First-principles data

## In3NPAs [P3m1, #156]
PBE results
unit cell volume: 142.7 Å³
number of atoms in the cell: 6
volume per atom: 23.78 Å³